r2SCAN+rVV10 predicts that HfBaRb2O4 (P2/c) has a conventional cell volume of 288.0 Å³ and a number of atoms in the cell of 16.
r2SCAN predicts that Ta2AlTiO8 (I-4) has a unit-cell volume of 239.7 Å³ and a number of formula units Z of 2.
PBEsol gives Mo5V (Cmmm) a cell volume (Z = 2) of 179.0 Å³.
PBEsol predicts that VNiGe (I4/mmm) has a unit cell volume of 156.5 Å³ and a number of formula units Z of 4.
PBEsol gives SrAu2Ga2Sn (P-3m1) a unit-cell volume of 131.8 Å³, a number of formula units Z of 1 and a volume per atom of 21.97 Å³.
r2SCAN gives Rh2FeGa (Cmcm) a volume of the conventional unit cell of 429.8 Å³, a number of formula units Z of 8 and a volume per atom of 13.43 Å³.
r2SCAN gives Sn4PtIrBa2 (Amm2) a unit cell volume (Z = 2) of 434.2 Å³ and a volume per atom of 27.14 Å³.
HSE06 predicts that Cs3Ag3P2 (R-3m) has a unit-cell volume (hexagonal axes, Z = 3) of 780.8 Å³.
PET-OMat-S (machine-learned potential) predicts that Ge2Sb2S5 (Cm) has a unit cell volume of 438.1 Å³ and a number of formula units Z of 2.
r2SCAN+rVV10 predicts that AgBiPd2O6 (Cmmm) has a conventional cell volume of 250.4 Å³ and a number of atoms in the cell of 20.
PBEsol gives Ru6TaHf2Sc3 (Cmmm) a unit-cell volume (24 atoms) of 385.1 Å³.
SevenNet-0 (machine-learned potential) predicts that Ta2TiHfN4 (P2/m) has a unit cell volume of 85.65 Å³ and a number of formula units Z of 1.